Simulation summary

Compound, Space group, Functional, Result
Sm2B4O9, P-1, r2SCAN, volume of the conventional unit cell (30 atoms) 288.0 Å³
La2GeS, I41/amd, r2SCAN, volume of the conventional unit cell (16 atoms) 454.4 Å³
ThAu, Cmcm, AM05, volume of the conventional unit cell (Z = 4) 200.2 Å³; volume per atom 25.03 Å³
wurtzite Si0.5Ge0.5, -, Tersoff (force field), volume of the conventional unit cell (4 atoms) 85.09 Å³; volume per atom 21.27 Å³
HfTeHI, R3m, r2SCAN+D3(BJ), "volume of the conventional unit cell (hexagonal axes, Z = 3) 271.8 Å³"
B1 RbF, -, PBE0, volume of the conventional unit cell (8 atoms) 183.8 Å³
Mn4LiNaS8, F-43m, PBEsol, volume of the conventional unit cell 970.4 Å³; number of formula units Z 4
ordered Hf0.25Zr0.5Ti0.25N, Imm2, PET-MAD-S 1.6 (machine-learned potential), volume of the conventional unit cell (16 atoms) 180.8 Å³; volume per atom 11.30 Å³
NiAs-type MgTe, P63/mmc, r2SCAN+rVV10, volume of the conventional unit cell 104.0 Å³; number of formula units Z 2
Ru4Pd2Ni2Si5Ge3, Cm, r2SCAN, volume of the conventional unit cell 445.3 Å³; number of atoms in the cell 32
BaYNiF7, C2/c, PBE+U, volume of the conventional unit cell 584.0 Å³; number of atoms in the cell 40
Pd5Co, Cmmm, EAM (force field), volume of the conventional unit cell 170.5 Å³; number of formula units Z 2
R-phase FeBiO3, -, r2SCAN, volume of the conventional unit cell (hexagonal axes) 373.5 Å³; number of atoms in the cell 30
Au2SnSb, R-3m, r2SCAN, volume of the conventional unit cell (hexagonal axes) 276.9 Å³; number of atoms in the cell 12; volume per atom 23.07 Å³
Al2CaO4, R3, r2SCAN, volume of the conventional unit cell (hexagonal axes) 1197 Å³; number of atoms in the cell 63
MoW2TaN4, Amm2, PBEsol, volume of the conventional unit cell (Z = 2) 163.1 Å³; volume per atom 10.20 Å³
GaAlSc4N6, Cm, revPBE, volume of the conventional unit cell (24 atoms) 310.1 Å³; volume per atom 12.92 Å³
Mg2CdZnS4, P3m1, MACE-MPA-0 (machine-learned potential), volume of the conventional unit cell (8 atoms) 185.5 Å³; volume per atom 23.19 Å³
HfZrPd2Cu2Al2, P-4m2, WC, volume of the conventional unit cell 123.6 Å³; number of formula units Z 1; volume per atom 15.45 Å³
WTaSSe3, P-3m1, r2SCAN+D3(BJ), volume of the conventional unit cell (Z = 2) 247.8 Å³
Sn2CuTe3, Immm, r2SCAN, volume of the conventional unit cell 332.4 Å³; number of formula units Z 2
AuBe5-type Ni5Zr, -, PBE, volume of the conventional unit cell (Z = 4) 301.3 Å³
Ga2EuSe4, Fddd, HSE06, volume of the conventional unit cell 6041 Å³; number of atoms in the cell 224; volume per atom 26.97 Å³
Sn2Mo, Fddd, r2SCAN, volume of the conventional unit cell 1001 Å³; number of formula units Z 16; volume per atom 20.86 Å³
Co2PdPt3Si6, Pmm2, PBEsol, volume of the conventional unit cell 158.0 Å³; number of formula units Z 1
InSc2AlN4, P2/m, LDA, volume of the conventional unit cell 85.37 Å³; number of formula units Z 1
SnK2F6, P-3, PBEsol, volume of the conventional unit cell (9 atoms) 140.3 Å³
V4Zr4SiGe3, Pm, r2SCAN+SOC, volume of the conventional unit cell 200.7 Å³; number of formula units Z 1; volume per atom 16.72 Å³
fcc Ca, Fm-3m, LDA, volume of the conventional unit cell 150.5 Å³; number of atoms in the cell 4; volume per atom 37.64 Å³
RuP4, C2221, r2SCAN, volume of the conventional unit cell 310.6 Å³; number of atoms in the cell 20
Zn8Te7S, F-43m, r2SCAN+rVV10, volume of the conventional unit cell 1728 Å³; number of formula units Z 4
Li3Na2FrP2, R-3m, PET-MAD-S 1.6 (machine-learned potential), "volume of the conventional unit cell (hexagonal axes, Z = 3) 614.1 Å³"